Computed values

Calculations on LuZr3 in P-6m2 with PET-OMat-S (machine-learned potential) (remark: without LO-TO splitting) yield a highest Γ-point phonon frequency of 157 cm-1.